Task: estimate the PET-MAD-S 1.6 (machine-learned potential) result for Zn4Al in C2/m.
Answer: volume of the unit cell 146.9 Å³, number of formula units Z 2 and volume per atom 14.69 Å³

Task: estimate the vdW-DF3-opt2 result for NaAlSi in P63/mmc.
Answer: volume of the unit cell (6 atoms) 138.4 Å³ and volume per atom 23.06 Å³

Q: What does LDA give for TaSi2C3 in P3m1?
A: The volume of the unit cell is 68.15 Å³ and the number of formula units Z is 1.

Task: estimate the PBE+D3(BJ) result for SnOS in P4/nmm.
Answer: volume of the unit cell 93.38 Å³ and number of atoms in the cell 6

Q: What does SevenNet-0 (machine-learned potential) give for In4GaSb2As3 in Cm?
A: The volume of the unit cell is 619.1 Å³ and the number of formula units Z is 2.

Task: estimate the GGA-PBEsol result for Sn6SiGe3 in Imm2.
Answer: volume of the unit cell 582.0 Å³, number of formula units Z 2 and volume per atom 29.10 Å³

Task: estimate the MACE-MPA-0 (machine-learned potential) result for Ti3Co3Ge2Si in P-6.
Answer: volume of the unit cell 121.9 Å³ and number of atoms in the cell 9

Task: estimate the MACE-MPA-0 (machine-learned potential) result for Zr6CuAg in Pm-3.
Answer: volume of the unit cell 163.2 Å³, number of formula units Z 1 and volume per atom 20.40 Å³